Simulation summary

Within DFT-PBEsol, Sc3Zr (No. 59) is found to have a volume of the conventional unit cell (Z = 2) of 184.8 Å³ and a volume per atom of 23.10 Å³.

LiYNiSn (No. 216) was studied in DFT-PBEsol, where its unit cell volume equals 270.5 Å³ and its number of atoms in the cell equals 16.

K4CdBi2 (R-3m) was studied in DFT-PBEsol, where its conventional cell volume (hexagonal axes) equals 960.6 Å³ and its number of atoms in the cell equals 21.

Within DFT-r2SCAN, Cu5Ag3 (No. 123) is found to have a cell volume (8 atoms) of 109.2 Å³.

Within DFT-PBEsol, Fe3Ti2Si (No. 164) is found to have a cell volume of 69.27 Å³ and a number of atoms in the cell of 6.

Within DFT-PBEsol, tetragonal molybdenum dioxide is found to have a volume of the conventional unit cell (Z = 2) of 67.50 Å³ and a volume per atom of 11.25 Å³.

UOs2 (No. 227) was studied in DFT-r2SCAN (remark: doubtful), where its unit cell volume (Z = 8) equals 425.8 Å³ and its volume per atom equals 17.74 Å³.

Pt2AgCu3 (No. 123) was studied in DFT-r2SCAN, where its unit cell volume equals 82.39 Å³ and its number of atoms in the cell equals 6.